Within SevenNet-l3i5 (machine-learned potential), InTiF<sub>4</sub> (#215) is found to have an E<sub>f</sub> of -2.70 eV per atom.